Simulation summary

- Y₂TaReB₈ [Pmc2₁]: DFT-r2SCAN density 8.21 g/cm³, energy above competing phases -3 meV/atom, cohesive energy 6.82 eV/atom
- In7AsP6 [Cmc21]: r2SCAN+rVV10 density 4.89 g/cm³, energy above competing phases 6 meV/atom, cohesive energy 3.41 eV/atom
- CaSe [R3̄m]: HSE06+D3 density 2.567 g/cm³, mean distance to the nearest neighbour 2.819 Å, lattice constant a 4.865 Å, lattice constant c 22.54 Å, mean distance from the Ca site to its 4 nearest neighbours 2.844 Å; vs measured: CaSe (Fm-3m): density = 3.8 g/cm³
- amorphous Si₀.₅₇B₀.₂₃La₀.₂O₁.₇₈₅: r2SCAN+rVV10 (remark: a learned potential made the glass) density 3.251 g/cm³, Young's modulus 56.449 GPa, mean coordination of the cations 4.405, mean bond length 1.881 Å, formation energy -3.047 eV/atom
- Hf4SnSSe9 [Cm]: HSE06+D3 density 6.811 g/cm³, mean distance to the nearest neighbour 2.635 Å, lattice constant a 32.43 Å, lattice constant b 3.739 Å, lattice constant c 6.337 Å, β of the conventional cell 90.70 °
- MgCd4Se5 [I-4]: r2SCAN+rVV10 density 5.17 g/cm³, energy above competing phases 6 meV/atom, cohesive energy 2.93 eV/atom
- amorphous Ge₀.₂Sb₀.₂₂Se₀.₄₃S₀.₁₅: r2SCAN+rVV10 (remark: a learned potential made the glass) density 4.59 g/cm³
- NdFeGe2 [Cmcm], no spin: DFT-r2SCAN density 7.66 g/cm³, states at Fermi level 0.935 per eV per atom
- Mo₀.₅₈Ta₀.₄₂ glass: DFT-r2SCAN (remark: a learned potential made the glass) density 12.754 g/cm³, mean coordination 12.903, mean bond length 2.946 Å, formation energy 0.205 eV/atom
- Sc₅Pt₂Bi [I4/mcm]: DFT-r2SCAN density 7.90 g/cm³, energy above competing phases 38 meV/atom, cohesive energy 5.18 eV/atom, states at Fermi level 0.92 per eV per atom
- Mg₂ZrIr₂ [P4₁2₁2]: DFT-r2SCAN density 10.05 g/cm³, cohesive energy 5.06 eV/atom, states at Fermi level 0.493 per eV per atom
- amorphous Si₀.₃₇Y₀.₃₄Hf₀.₂₉O₁.₈₃: r2SCAN+rVV10 (remark: a learned potential made the glass) density 5.36 g/cm³
- Sc₄Rh₃Pt [R3̄m]: DFT-r2SCAN (remark: elastically unstable) density 8.43 g/cm³
- Na₃InS₃ [C2/c]: DFT-r2SCAN density 2.65 g/cm³, energy above competing phases 5 meV/atom, cohesive energy 3.26 eV/atom
- FeRhAl₂ [P4/mmm]: DFT-PBEsol density 7.19 g/cm³, states at Fermi level 0.67 per eV per atom
- MgZn17In [R3m]: DFT-r2SCAN density 6.98 g/cm³
- KYMo₂O₈ [Pbcn]: r2SCAN+rVV10 density 4.13 g/cm³, energy above competing phases 11 meV/atom, cohesive energy 6.00 eV/atom; vs measured: density = 4.1 g/cm³ (orthorhombic, directly measured)
- Cr₆N [P3̄1m]: DFT-r2SCAN density 7.239 g/cm³, mean distance to the nearest neighbour 1.906 Å, lattice constant a 4.502 Å, lattice constant c 4.261 Å, mean distance from the N site to its 6 nearest neighbours 1.906 Å
- Ba₄Mg₂Sb₃As [Cm]: DFT-r2SCAN density 4.623 g/cm³, mean distance to the nearest neighbour 3.064 Å, lattice constant a 18.05 Å, lattice constant b 4.813 Å, lattice constant c 8.585 Å, β of the conventional cell 90.58 °
- K₅AuP₂ [P6₃/mmc]: DFT-r2SCAN density 2.92 g/cm³, energy above competing phases -26 meV/atom, cohesive energy 2.31 eV/atom
- amorphous Si47B27Al26 oxynitride with 16% N: r2SCAN+rVV10 (remark: a learned potential made the glass) density 2.375 g/cm³, Young's modulus 79.6 GPa, mean coordination of the cations 3.77, mean bond length 1.636 Å, formation energy -2.54 eV/atom
- WAl₂As₄ [I4̄]: r2SCAN+rVV10 density 5.32 g/cm³, energy above competing phases 477 meV/atom, cohesive energy 3.93 eV/atom, states at Fermi level 0.14 per eV per atom
- amorphous aluminum silicon oxynitride (Si/(Al+Si) = 0.35, N/(N+O) = 0.37): r2SCAN+rVV10 (remark: a learned potential made the glass) density 3.022 g/cm³, Young's modulus 171.349 GPa, mean coordination of the cations 4.186, mean bond length 1.788 Å, formation energy -2.366 eV/atom
- half-Heusler TiNiSn: DFT-r2SCAN density 7.27 g/cm³, energy above competing phases -144 meV/atom, cohesive energy 4.78 eV/atom; vs measured: density = 7.14 g/cm³ (AgAsMg type, powder, X-ray density)